According to r2SCAN+SOC, hole-type charge carriers in BaNb2O3(PO4)2 (space group R-3m, No. 166) has a peak relaxation-time-normalized power factor at room temperature of 29 ×10¹⁰ W/(m K² s), a peak relaxation-time-normalized power factor at 600 K of 35 ×10¹⁰ W/(m K² s) and a peak relaxation-time-normalized power factor at 900 K of 38 ×10¹⁰ W/(m K² s).
According to r2SCANh, DyAgSe2 (space group P212121) has a density of 7.18 g cm⁻³ and a formation energy ΔEcp relative to the most competing phases of 8 meV/atom. As measured, it has a density of 7.12 g/cm³ (orthorhombic, AgErSe2 type, X-ray).
According to DFT-r2SCAN, Co4Pd3 (space group I4/mmm) has an avg. Im ε_inter for λ from 800 to 2500 nm of 54.
According to DFT-HSE06, a native N interstitial in wurtzite-derived zinc silicon nitride (remark: further charges may be stable) has a transition level ε(0/-) measured from the VBM of 2.84 eV and a transition level ε(0/-) measured down from the CBM of 2.00 eV.